When MnS (F-43m) is measured, the ordered moment is 5 μB (β, zinc blende, for Mn). With r2SCAN+D3, we obtain for zinc-blende MnS a spin moment of Mn of 4.09 μB.
With PBE, we obtain for Mn2Al3Si3O11(OH)3 (space group P2_1/m, monoclinic) a spin moment of Mn of 4.18 μB.
Calculations on Cu2MnIn (space group Fm-3m) with PBE yield a spin moment of Mn of 3.64 μB.